DFT results

At the DFT (PBE) level, Y4Mn3Ga16 [P4/mmm] shows a volume of the unit cell (23 atoms) of 419.1 Å³.

At the DFT (r2SCAN) level, tetragonal AlAgZr₂ [I4/mmm, no. 139] shows a unit cell volume (Z = 2) of 156.5 Å³.

At the SevenNet-0 (machine-learned potential) level, monoclinic HfGeSi₂O₈ [Pm, no. 6] shows a cell volume of 114.5 Å³, a number of formula units Z of 1 and a volume per atom of 9.545 Å³.

At the SevenNet-l3i5 (machine-learned potential) level, Sc2InGaN4 [Pm] shows a conventional cell volume of 113.4 Å³ and a number of atoms in the cell of 8.

At the DFT (PBEsol) level, tetragonal ThYH₄ [I4₁/amd, no. 141] shows a cell volume (Z = 4) of 297.1 Å³.

At the DFT (r2SCAN) level, cubic NiFeMnV [F4̄3m, no. 216] shows a unit cell volume (16 atoms) of 197.1 Å³ and a volume per atom of 12.32 Å³.

According to DFT (PBEsol), orthorhombic Cd₂Mg₂SeTe₃ [Amm2, no. 38] has a volume of the unit cell of 511.9 Å³ and a number of formula units Z of 2.

According to DFT (r2SCAN), monoclinic Li₄SiO₄ [Cm, no. 8] has a cell volume of 164.3 Å³, a number of atoms in the cell of 18 and a volume per atom of 9.130 Å³.

At the r2SCANh level, tetragonal HfPb₂O₄ [P4₂/mbc, no. 135] shows a volume of the conventional unit cell (28 atoms) of 502.9 Å³ and a volume per atom of 17.96 Å³.

According to DFT (PBEsol), cubic Ni₅Cr [F4̄3m, no. 216] (remark: not the ground state) has a cell volume of 263.7 Å³ and a number of formula units Z of 4.

According to DFT (r2SCAN), rhombohedral Hf₅GeN₈ [R3̄m, no. 166] has a cell volume V (hexagonal axes) of 531.5 Å³ and a number of atoms in the cell of 42.

At the MACE-MPA-0 (machine-learned potential) level, Mn3Si [Fm-3m] shows a unit cell volume of 174.1 Å³ and a number of atoms in the cell of 16.

At the r2SCAN+rVV10 level, rhombohedral MoTa₄Se₁₀ [R3m, no. 160] shows a unit cell volume (hexagonal axes) of 987.8 Å³ and a number of formula units Z of 3.

According to r2SCAN+SOC, rhombohedral BiTlAg₂Cl₆ [R3, no. 146] has a unit cell volume (hexagonal axes, 30 atoms) of 849.8 Å³.

At the PET-OMAD-S (machine-learned potential) level, triclinic W₂Y₂S₉ [P1̄, no. 2] shows a unit-cell volume of 549.0 Å³ and a number of formula units Z of 2.

At the MACE-MPA-0 (machine-learned potential) level, tetragonal NiTiLa₂O₆ [P4/mmm, no. 123] shows a unit cell volume (Z = 1) of 121.7 Å³.